First-principles data

At the HSE06 level, A-site-ordered perovskite YCu3Mn4O12 shows a calculated energy band gap of 0.00 eV.

According to r2SCAN+D3(BJ), a two-dimensional structure of ordered GaTe0.5Se0.5 in #156 (1 layer) has a cleavage energy of 0.26 J/m^2.

According to r2SCAN+rVV10, C10H12CdN10O4S2 in #14 has an incompressibility of 18 GPa.

At the HSE06 level, Li2IrO4 in #12 shows a largest sphere-integrated Ir moment magnitude of 0.37 μ_B and a largest sphere-integrated O moment magnitude of 0.21 μ_B.

At the r2SCAN+rVV10 level, Pm-3m Ni3Si(111)/P63/mmc MoTe2(0001) (remark: this method failed a lab check: work of separation) shows a work of separation of 1.02 J/m^2.

According to r2SCAN+rVV10, C14H20AuNS in P-1 has a highest nuclear quadrupole resonance frequency of nitrogen of 0.299 MHz, a V_zz at the S nucleus of 17.8 ×10²¹ V/m² and an electric field gradient asymmetry η at the sulfur nucleus of 0.57.

According to r2SCAN+rVV10, Ba3PrInS6 in #167 has a valence-band separation E_v1 − E_v2 of 0.00 eV.

According to r2SCAN+U, LaFe2SnO6 in #1 (at 600 K) has a 50% thermal conductivity accumulation frequency at 100 nm grain size of 58 cm-1 and a 90% thermal conductivity accumulation frequency at 100 nm grain size of 220 cm-1.

At the r2SCAN+U level, Cu3PtO6 in #1 shows a minimum Cu–O interatomic distance of 1.91 Å and a minimum Pt–O interatomic distance of 1.98 Å.

At the r2SCAN+rVV10 level, Ba2SbBr in #227 shows a G of 14 GPa and a tensile modulus of 34 GPa.

At the r2SCAN+U level, EuCrO3 in Pnma shows a N(E_F) of 0.41 per eV per atom.

According to HSE06, SrZnSbI in #166 has a calculated E_g (direct) of 0.61 eV, a calculated electronic band gap E_g with SOC included of 0.38 eV and a calculated direct band gap with SOC of 0.38 eV.

According to rev-vdW-DF2, KGaSSe in R3m has a calculated energy band gap of 1.06 eV.

According to r2SCAN+rVV10, Er2MgSe4 spinel (at 300 K) has a cubic anharmonic force as a percentage of the harmonic force at classical thermal displacements of 20, a four-phonon scattering as a percentage of all scattering of heat-carrying phonons of 11 and a coherence contribution to lattice thermal conductivity in percent of 4.

At the r2SCAN+rVV10 level, Na2BeBr4 in #62 shows an electron effective mass along b of 0.34 m_0, a conduction-band effective mass along c of 0.36 m_0 and an electron mass parallel to the a-axis of 0.36 m_0.

At the r2SCAN level, Cm2MoN4 in #70 shows a Cm-site μ_spin magnitude (incl. SO coupling) of 6.19 μ_B.

According to PBEsol, a Ga_Cd center in Cs2CdS2 in #72 (1 in 6) (remark: doubtful: the moment doesn't fit the electron count, so bands are partly filled on this k-mesh) has a calculated widest DOS gap near the Fermi level E_F of 2.051 eV and a calculated E_gap (HOMO-LUMO) of 0.000 eV.

According to r2SCAN+rVV10, Ca5Bi3 in #193 has a number of electrons in occupied 6s states per Bi atom of 1.8, a centroid of the occupied Bi 6s PDOS (E_F = 0) of -11.18 eV, a number of electrons in occupied 6p states per Bi atom of 4.9 and a centroid of the occupied Bi 6p PDOS (E_F = 0) of -2.65 eV.

According to r2SCAN, ZrNiRh2 in #123 has a magnetic moment on the zirconium atom of -0.09 μ_B, a magnetic moment on the nickel atom of 0.66 μ_B and a magnetic moment on the rhodium atom of 0.29 μ_B.

According to r2SCAN+rVV10, K4Y3SbSe8 in #166 (at 600 K) has an a-axis phonon thermal conductivity κ_ph of 1.6 W/(m K), a b-direction phonon thermal conductivity k_ph of 1.6 W/(m K) and a lattice thermal conductivity along the c axis of 1.0 W/(m K).

At the r2SCAN level, Ag4ZnGa2 in #71 shows a V_zz at the Zn nucleus of -5.66 ×10²¹ V/m², an electric field gradient asymmetry η at the zinc nucleus of 0.88, a Zn NQCC (absolute value) of 16.7 MHz, a highest nuclear quadrupole resonance frequency of zinc of 4.51 MHz, a V_zz at the Ga nucleus of -3.42 ×10²¹ V/m² and an electric field gradient asymmetry η at the gallium nucleus of 0.43.

At the r2SCAN+rVV10 level, Fm-3m MgO(100)/R-3m B6As(10-11) shows a work of separation of 0.431 J/m^2, a minimum distance across the interface d_min of 2.74 Å and an interface dipole of -0.224 eV.

At the r2SCAN+rVV10 level, ordered In0.5Al0.5Se in #8 shows an effective electron mass at 3° to the a* axis of 0.40 m_0, an electron effective mass along b of 0.49 m_0 and an effective mass m_n* for electrons 3° away from the c axis of 1.3 m_0.

At the r2SCAN+rVV10 level, C15H10BrFO in P-1 shows a mean Bader atomic volume of carbon of 10.4 Å3, a mean Bader atomic volume of hydrogen of 5.9 Å3, a mean Bader atomic volume of oxygen of 18.0 Å3, a mean Bader atomic volume of bromine of 35.6 Å3 and a mean Bader atomic volume of fluorine of 16.8 Å3.

According to r2SCAN, PtAuZn2 in #123 has a 5d-projected local density of states at the Fermi level per eV per platinum atom of 0.27, a 5d-projected local density of states at the Fermi level per eV per gold atom of 0.10 and a 3d-projected local density of states at the Fermi level per eV per zinc atom of 0.007.

According to r2SCAN+rVV10, Sr2CuAs2 in #12 has a minimum Cu–As interatomic distance of 2.39 Å and a minimum Sr–As interatomic distance of 3.16 Å.

According to r2SCAN, Rb3NaCd2F9 in P-3m1 has a N(E_F) of 0.21 per eV per atom.

At the r2SCAN+U level, manganese(IV) selenite in #14 (at 300 K) shows a frequency ω at which the normalized cumulative κ_L reaches 50% of 54 cm-1 and a frequency ω at which the normalized cumulative κ_L reaches 90% of 133 cm-1.

At the r2SCAN level, YAuZn3 in Cmcm shows a formation enthalpy of -0.48 eV atom⁻¹.

At the HSE06 level, Ag3TeO3F3 in R3 shows a calculated smallest direct gap of 1.614 eV.

According to r2SCAN+rVV10, C32H30Cl4N4O4 in #2 has a hole mass 7° off [1−10] of 1.6 m_0 and a hole mass 10° off [110] of 2.8 m_0.

At the r2SCAN level, ZrMoMn4 in F-43m shows a Mo NQCC (absolute value) of 0.659 MHz, a highest nuclear quadrupole resonance frequency of molybdenum of 0.185 MHz, a V_zz at the Mn nucleus of 1.56 ×10²¹ V/m², an electric field gradient asymmetry η at the manganese nucleus of 0.89, a Mn NQCC (absolute value) of 12.4 MHz and a highest nuclear quadrupole resonance frequency of manganese of 3.35 MHz.